Calculated properties

B2 Ba1 O6 Zn2 (space group P2₁2₁2₁, orthorhombic) by r²SCAN → electron band mass 0.48 m_e
O11 P2 V3 (space group P2₁/c, monoclinic) by r2SCAN+U → electron band mass 12.00 m_e
ordered MgSe₀.₅Te₀.₅ (space group P4/mmm, tetragonal) by DFT-LDA → electron band mass 0.23 m_e
La3 O7 Tc1 (space group Cmcm, orthorhombic) by r²SCAN → electron band mass 4.80 m_e